Calculated properties

- monoclinic Sc4SiTeSe2 (space group P2/m, #10): DFT (r2SCAN) silicon electric field gradient (Vzz) -0.39 ×10²¹ V/m², electric field gradient asymmetry η at the silicon nucleus 0.05, tellurium electric field gradient (Vzz) 3.16 ×10²¹ V/m², electric field gradient asymmetry η at the tellurium nucleus 0.50
- delta′-SrSiO3 (space group P21/c, #14): a fit to the RPA's screening (on r2SCAN's bands) inverse screening length μ 1.40 Å⁻¹
- C12H11ClN4O2 (space group P-1): r2SCAN+rVV10 ΔHf -0.1 eV/atom
- orthorhombic NiZn2 (space group Cmcm, #63): DFT (r2SCAN) r2SCAN full-QHA average linear CTE at 300 K 17.3 ppm/°C
- tetragonal Y2CoAl8 (space group P4/mmm, #123): DFT (r2SCAN) Y 4d contribution to N(EF) in states per eV per Y atom 0.42, Co 3d contribution to N(EF) in states per eV per Co atom 0.52, Al 3p contribution to N(EF) in states per eV per Al atom 0.19
- rhombohedral CdHg3Zn3Se7 (space group R3m, #160): Stillinger-Weber (force field) bulk modulus B0 58 GPa
- LiLa2IrO6 (space group P21/c): DFT (r2SCAN) elastic stiffness C11 187 GPa, elastic stiffness C12 84.9 GPa, elastic stiffness C13 87.8 GPa, elastic stiffness C22 115 GPa, elastic stiffness C23 73.8 GPa, elastic stiffness C33 203 GPa
- hexagonal CaCdPb (space group P-62m, #189): DFT (r2SCAN) volume-specific absorption cross-section σ_abs/V of a small sphere in H₂O (400–700 nm) 12 μm²/μm³, volume-specific absorption cross-section σ_abs/V of a small sphere in H₂O (700–1350 nm) 2.4 μm²/μm³
- Cs2CdSn3Se8 (space group P212121), Cd on Sn's site, site 4a at 0.23 0.43 0.98: r2SCAN+rVV10 with HSE06 band edges (remark: further charges may be stable) ZPL energy for electron capture by the -1 charge state 0.71 eV, relaxation energy for electron capture in charge state -1 0.60 eV, mean phonon energy Eph for capture of an electron by the -1 charge state 17 meV, lower bound on the electron–phonon coupling strength (Huang–Rhys S) for electron capture at defect charge -1 35.7, classical electron capture barrier for charge state -1 0.01 eV
- tetragonal AuAg2In (space group P4/mmm, #123): DFT (LDA) atomic volume 17 Å³/atom
- elpasolite Rb2NaAlF6 (space group Fm-3m, #225): DFT (r2SCAN) shear modulus of elasticity 30 GPa, Young's modulus E 75 GPa
- cubic Ba2HfSnO6 (space group Fm-3m, #225), (110) face, outermost layer a half layer of O, subsurface Ba2HfSnO2: DFT (r2SCAN) energy of occupied surface states above the valence band maximum 0.41 eV, energy separation of unfilled surface states below the conduction-band bottom 1.43 eV, mean of the two principal surface stresses (tension positive) 0.2 N/m
- trigonal Th2N2Se (space group P-3m1, #164): DFT (r2SCAN) specific heat at constant volume at 298 K 0.188 J/g·K
- trigonal Zr2N (space group P-3m1, #164): DFT (r2SCAN) volume-specific absorption cross-section σ_abs/V of a small sphere in H₂O (400–700 nm) 17 μm²/μm³, volume-specific absorption cross-section σ_abs/V of a small sphere in H₂O (700–1350 nm) 5.9 μm²/μm³
- LuSc3Mo4C8 (space group P-3m1): r2SCAN with the coupling to phonons Sommerfeld constant γ from r2SCAN 69.06 mJ/(mol K²)
- tetragonal Nb5Cu4Si4 (space group I4/m, #87), (100) face, outermost layer Nb, subsurface Si and, on the other side, outermost layer Si, subsurface Cu: DFT (r2SCAN) average surface formation energy 2.69 J m-2, isotropic part of the mean tensile surface stress 1.7 N/m
- Al(100) (Fm-3m) on top of MnS(100) (Fm-3m): r2SCAN+rVV10 (remark: this method failed a lab check: work of separation) work per unit area to separate the interface into two free surfaces 0.614 J m-2
- monoclinic SnIrS3 (space group P21/m, #11): r2SCAN+rVV10 elastic stiffness C44 13.3 GPa, elastic stiffness C55 15.6 GPa, elastic stiffness C66 39.8 GPa, elastic stiffness C15 1.9 GPa, elastic stiffness C25 1.0 GPa, elastic stiffness C35 1.6 GPa
- tetragonal Zr2CrCoIr2Al2 (space group P-4m2, #115): DFT (r2SCAN) shear modulus of elasticity 76.8 GPa, Young's modulus E 200 GPa, Poisson coefficient 0.31, calculated density 9.78 g/cm³, K 171 GPa, A^U 1.3
- orthorhombic Ti4Mn3Cu (space group Pmmm, #47): DFT (r2SCAN) reflectance at 450 nm 41 %, reflectance at 550 nm 45 %, reflectance at 633 nm 48 %, reflectance at 650 nm 49 %
- monoclinic Cs2Ti5O11 (space group C2/m, #12): r2SCAN shifted to the HSE06 gap refractive index at 589 nm in a direction 43° from the a axis 1.97, refractive index along the b axis at 589 nm 1.98, principal index of refraction at λ = 589 nm with vibration direction 14° from c 2.10
- monoclinic Nb4V3WAl4 (space group P2/m, #10): DFT (r2SCAN) atomic volume 16 Å³/atom
- tetragonal Tl2CdGeS4 (space group I-42m, #121): r2SCAN+rVV10 shifted to the HSE06 gap index of refraction at 589 nm for light polarized perpendicular to the c-axis 2.90, refractive index at 589 nm for light polarized along c 3.04
- monoclinic Sr2CrAmO6 (space group P21/c, #14): r2SCAN+U electron effective mass along b 2.7 m0, electron effective mass me* at 17° from a 2.8 m0, electron effective mass along a direction 17° from the reciprocal axis c* 2.9 m0
- orthorhombic Ca2Al2Sn2O9 (space group Pbcn, #60), vacant Sn site, under the most favorable growth conditions for the defect: r2SCAN with HSE06 band edges E_form at the VBM (q = -2) 12.27 eV, E_form at the VBM (q = -3) 14.59 eV, E_form at the VBM (q = -4) 18.34 eV
- tetragonal MgNi2IrB (space group P4/mmm, #123): DFT (r2SCAN) D(EF) 0.10 per eV per atom
- hexagonal RhZn2Ge (space group P63/mmc, #194): DFT (r2SCAN) mean Rh Bader volume 18.1 Å3, mean Zn Bader volume 13.2 Å3, mean Ge Bader volume 16.1 Å3
- monoclinic Sr2P6O17 (space group P21, #4): DFT (r2SCAN) density of states effective mass for electrons 0.52 m0, conduction-band effective DOS at 300 K 9.5e+18 cm⁻³, energy of the next conduction band above the lowest one 0.74 eV, hole eff. mass 29 m0, hole density-of-states effective mass 19 m0, Nv at 300 K 2.1e+21 cm⁻³
- cubic Cs4NaCr3Br12 (space group Im-3m, #229): hybrid DFT (HSE06) calculated Eg (one spin channel) 4.86 eV
- rhombohedral AlGeTe (space group R-3m, #166), hole carriers: r2SCAN with spin–orbit coupling (remark: The undoped crystal's own electrons and holes change the coefficient by 10 μV/K or more up to 10¹⁸ per cm³ at 900 K, and the second set's often at heavier doping and lower temperature too. Those values hang on the gap, and on giving electrons and holes the same relaxation time. r2SCAN usually makes a gap too narrow. HSE06 gives these bands a gap of 1.19 eV) 300 K Seebeck coefficient when doped to 1e+18 carriers per cubic centimeter 385 μV K⁻¹, 300 K Seebeck coefficient when doped to 1e+19 carriers per cubic centimeter 198 μV K⁻¹, 300 K Seebeck coefficient when doped to 1e+20 carriers per cubic centimeter 66 μV K⁻¹
- orthorhombic CsIOF4 (space group Pnma, #62), electrons in the conduction band: r2SCAN with spin–orbit coupling (remark: The electrons are so heavy that they may hop rather than move in bands, which the calculation assumes) maximum PF/τ at 300 K 7.6 ×10¹⁰ W/(m K² s), maximum PF/τ at 600 K 9.7 ×10¹⁰ W/(m K² s), maximum PF/τ at 900 K 9.2 ×10¹⁰ W/(m K² s)
- orthorhombic CaZn3 (space group Pnma, #62): DFT (r2SCAN) volume-specific absorption cross-section σ_abs/V of a small sphere in H₂O (400–700 nm) 17 μm²/μm³, volume-specific absorption cross-section σ_abs/V of a small sphere in H₂O (700–1350 nm) 4.6 μm²/μm³